Computed values

crystal, symmetry, method, energy above the hull (EAH) [meV per atom], cohesive energy [eV atom⁻¹], total density of states (TDOS) at E_F [per eV per atom], bare electronic specific heat coefficient γ [mJ/(mol K²)], ρ [g/cm³], E_form (SOC) [eV atom⁻¹]
InGa4Sn, "P6/mmm, no. 191", DFT (r2SCAN), 136, 2.70, 0.40, 5.70, 6.33, 0.138